Computed values

rhombohedral Fe7 Nb6 in R-3m; r2SCAN (remark: doubtful); unit-cell volume (hexagonal axes, 39 atoms): 565.0 Å³; volume per atom: 14.49 Å³
trigonal Ga1 Si2 in P-3m1; MACE-MPA-0 (machine-learned potential); unit-cell volume: 48.17 Å³; number of atoms in the cell: 3
orthorhombic As1 Cu3 S4 in Fmm2; PBEsol (remark: doubtful: it relaxed to a cell whose proportions differ from the given one's by over 8%); unit-cell volume: 570.2 Å³; number of formula units Z: 4; volume per atom: 17.82 Å³
tetragonal Be4 Cd1 Te5 in I-4m2; HISS; unit-cell volume (Z = 2): 489.4 Å³
trigonal Be1 S3 Zn2 in P3m1; r2SCAN; unit-cell volume (Z = 1): 107.1 Å³; volume per atom: 17.85 Å³
PbMg2SeTe2 in Cm; PBEsol; unit-cell volume: 409.3 Å³; number of atoms in the cell: 12
monoclinic niobium dioxide (NbO2) in P21/c; r²SCAN+rVV10; unit-cell volume (Z = 4): 129.1 Å³
Ca4LaYSe6 in C2/m; PET-OMAD-S (machine-learned potential); unit-cell volume: 603.0 Å³; number of atoms in the cell: 24
tetragonal ruthenium(IV) oxide (RuO2) in P42/mnm; PBEsol; unit-cell volume (Z = 2): 61.72 Å³
Y2Rh4Ga3Al in P-4m2; r2SCAN; unit-cell volume (10 atoms): 177.2 Å³
tetragonal Hf3 S8 Zr1 in P-4m2; SevenNet-0 (machine-learned potential); unit-cell volume: 245.9 Å³; number of formula units Z: 1
tetragonal Ca6 Cd1 Sr1 in P4/mmm; LDA; unit-cell volume: 274.3 Å³; number of formula units Z: 1; volume per atom: 34.29 Å³